Compound  Symmetry  System  Functional  WF [eV]
Fe₂TiGa(111) surface  Fm3̄m  Fe-terminated, with Ga beneath  r2SCAN  3.80